First-principles data

According to DFT-r2SCAN, Tl3Mo3SbSe3 [P63/m] has a volume of the conventional unit cell of 536.8 Å³ and a number of atoms in the cell of 20.

According to DFT-PBEsol, monoclinic Y2Ta2C3 [C2/m, #12] has a volume of the conventional unit cell of 212.3 Å³ and a number of atoms in the cell of 14.

According to DFT-r2SCAN, Hf2CuZn16 [R3m] has a volume of the conventional unit cell (hexagonal axes) of 821.9 Å³ and a number of atoms in the cell of 57.

According to DFT-r2SCAN, Pd5Pt4Zn4 [I4/m] has a volume of the conventional unit cell of 376.2 Å³ and a number of formula units Z of 2.

According to r2SCAN+rVV10, chair graphane (CH) has a volume of the conventional unit cell of 25.48 Å³, a number of atoms in the cell of 4 and a volume per atom of 6.370 Å³.

According to HSE06+D3(BJ), trigonal PtSnTe3S [P3m1, #156] has a volume of the conventional unit cell of 144.4 Å³ and a number of formula units Z of 1.

According to rVV10, monoclinic MoO2Cl2 [Cc, #9] has a volume of the conventional unit cell (Z = 4) of 420.1 Å³.

According to DFT-HSE06, CaZnPCl [P63mc] has a volume of the conventional unit cell (Z = 2) of 184.2 Å³ and a volume per atom of 23.03 Å³.